Calculations on C40 HfSn2 with r²SCAN yield a highest phonon frequency of 192 cm-1, a mean phonon frequency of 116 cm-1, a Debye temperature of the mean phonon frequency of 222 K, a widest phonon gap of 0 cm-1, a zero point energy of 21.6 meV/atom and an isochoric specific heat at 298 K of 0.175 J/(g K). Calculations on Ti3Ni4Bi4 [No. 121] with r²SCAN yield a highest phonon frequency of 272 cm-1, a highest longitudinal phonon frequency at gamma of 272 cm-1, a mean phonon frequency of 170 cm-1, a Debye temperature of the mean phonon frequency of 326 K, a widest phonon gap of 38 cm-1 and a zero point energy of 31.6 meV/atom. With r²SCAN, we obtain for FrClF4 [No. 15] a highest phonon frequency of 640 cm-1, a highest longitudinal phonon frequency at gamma of 639 cm-1, a mean phonon frequency of 216 cm-1, a Debye temperature of the mean phonon frequency of 414 K, a widest phonon gap of 104 cm-1 and a zero point energy of 40.1 meV/atom. With r²SCAN, we obtain for BaAl4 [No. 139] a highest phonon frequency of 346 cm-1, a mean phonon frequency of 195 cm-1, a Debye temperature of the mean phonon frequency of 375 K, a widest phonon gap of 22 cm-1, a zero point energy of 36.3 meV/atom and an isochoric specific heat at 298 K of 0.467 J/(g K). Calculations on CrSiO2 [No. 13] with r2SCAN+U (remark: has imaginary modes; may be too low, without LO-TO splitting) yield a highest phonon frequency of 607 cm-1. With r2SCAN+U, we obtain for Zn2CoO4 [No. 91] a highest phonon frequency of 681 cm-1, a mean phonon frequency of 368 cm-1, a Debye temperature of the mean phonon frequency of 705 K, a widest phonon gap of 0 cm-1, a zero point energy of 68.4 meV/atom and an isochoric specific heat at 298 K of 0.520 J/(g K). Calculations on GaTiF6 [No. 2] with r2SCAN+U yield a highest phonon frequency of 683 cm-1, a highest longitudinal phonon frequency at gamma of 683 cm-1, a mean phonon frequency of 301 cm-1, a Debye temperature of the mean phonon frequency of 577 K, a widest phonon gap of 29 cm-1 and a zero point energy of 55.9 meV/atom. With r²SCAN, we obtain for TiAl3 [No. 139] a highest phonon frequency of 413 cm-1, a mean phonon frequency of 268 cm-1, a Debye temperature of the mean phonon frequency of 513 K, a widest phonon gap of 0 cm-1, a zero point energy of 49.7 meV/atom and an isochoric specific heat at 298 K of 0.671 J/(g K). Calculations on sigma-Ta2Al [No. 136] with r²SCAN yield a highest phonon frequency of 401 cm-1, a mean phonon frequency of 190 cm-1, a Debye temperature of the mean phonon frequency of 365 K, a widest phonon gap of 20 cm-1, a zero point energy of 35.3 meV/atom and an isochoric specific heat at 298 K of 0.177 J/(g K). With r²SCAN, we obtain for Y3AgSiS7 [No. 173] a highest phonon frequency of 572 cm-1, a highest longitudinal phonon frequency at gamma of 572 cm-1, a mean phonon frequency of 219 cm-1, a Debye temperature of the mean phonon frequency of 419 K, a widest phonon gap of 93 cm-1 and a zero point energy of 40.6 meV/atom. Calculations on Sr6Te5Se [No. 12] with r2SCAN+rVV10 yield a highest phonon frequency of 174 cm-1, a highest longitudinal phonon frequency at gamma of 174 cm-1, a mean phonon frequency of 101 cm-1, a Debye temperature of the mean phonon frequency of 194 K, a widest phonon gap of 0 cm-1 and a zero point energy of 18.8 meV/atom. Calculations on BaNb8O14 [No. 55] with r²SCAN yield a highest phonon frequency of 745 cm-1, a highest longitudinal phonon frequency at gamma of 745 cm-1, a mean phonon frequency of 350 cm-1, a Debye temperature of the mean phonon frequency of 671 K, a widest phonon gap of 26 cm-1 and a zero point energy of 65.0 meV/atom. With r²SCAN, we obtain for Ru2O3F3 [R-3] (remark: may be too low, without LO-TO splitting) a highest phonon frequency of 793 cm-1. Calculations on BaSrSn [Pnma] with r²SCAN yield a highest phonon frequency of 130 cm-1, a highest longitudinal phonon frequency at gamma of 130 cm-1, a mean phonon frequency of 80 cm-1, a Debye temperature of the mean phonon frequency of 153 K, a widest phonon gap of 0 cm-1 and a zero point energy of 14.8 meV/atom. With r²SCAN, we obtain for MgP2 [No. 96] a highest phonon frequency of 471 cm-1, a highest longitudinal phonon frequency at gamma of 466 cm-1, a mean phonon frequency of 272 cm-1, a Debye temperature of the mean phonon frequency of 522 K, a widest phonon gap of 43 cm-1 and a zero point energy of 50.6 meV/atom. With r²SCAN, we obtain for LaAg2F6 [C2/m] (remark: has imaginary modes; may be too low, without LO-TO splitting) a highest phonon frequency of 498 cm-1. With r²SCAN, we obtain for hexagonal Pr2O3 a highest phonon frequency of 581 cm-1, a highest longitudinal phonon frequency at gamma of 581 cm-1, a mean phonon frequency of 276 cm-1, a Debye temperature of the mean phonon frequency of 529 K, a widest phonon gap of 0 cm-1 and a zero point energy of 51.3 meV/atom. With r2SCAN+U, we obtain for FeAsO4 [P-1] a highest phonon frequency of 965 cm-1, a highest longitudinal phonon frequency at gamma of 965 cm-1, a mean phonon frequency of 410 cm-1, a Debye temperature of the mean phonon frequency of 786 K, a widest phonon gap of 124 cm-1 and a zero point energy of 76.2 meV/atom. Calculations on Hf2TiC3 [No. 164] with r²SCAN yield a highest phonon frequency of 713 cm-1, a mean phonon frequency of 385 cm-1, a Debye temperature of the mean phonon frequency of 738 K, a widest phonon gap of 91 cm-1, a zero point energy of 71.5 meV/atom and an isochoric specific heat at 298 K of 0.250 J/(g K). With r²SCAN, we obtain for ε-Cu15Si4 a highest phonon frequency of 330 cm-1, a mean phonon frequency of 186 cm-1, a Debye temperature of the mean phonon frequency of 357 K, a widest phonon gap of 24 cm-1, a zero point energy of 34.6 meV/atom and an isochoric specific heat at 298 K of 0.412 J/(g K). With r2SCAN+U, we obtain for KMnPO3F3 [No. 14] a highest phonon frequency of 1218 cm-1, a highest longitudinal phonon frequency at gamma of 1207 cm-1, a mean phonon frequency of 392 cm-1, a Debye temperature of the mean phonon frequency of 751 K, a widest phonon gap of 185 cm-1 and a zero point energy of 72.8 meV/atom. Calculations on Ba2CaCr2O6 [No. 139] with r2SCAN+U yield a highest phonon frequency of 659 cm-1, a highest longitudinal phonon frequency at gamma of 634 cm-1, a mean phonon frequency of 297 cm-1, a Debye temperature of the mean phonon frequency of 570 K, a widest phonon gap of 0 cm-1 and a zero point energy of 55.2 meV/atom. Calculations on α-GeTe [No. 160] with r2SCAN+rVV10 yield a highest phonon frequency of 186 cm-1, a highest longitudinal phonon frequency at gamma of 168 cm-1, a mean phonon frequency of 105 cm-1, a Debye temperature of the mean phonon frequency of 201 K, a widest phonon gap of 0 cm-1 and a zero point energy of 19.5 meV/atom. As measured, it has a Debye temperature of 205 K (trigonal, distorted NaCl, calorimetric, 3-D Debye fit to heat capacity, 50 K to room temperature). With r2SCAN+U, we obtain for BiCoSbO6 [No. 102] (remark: may be too low, without LO-TO splitting) a highest phonon frequency of 730 cm-1.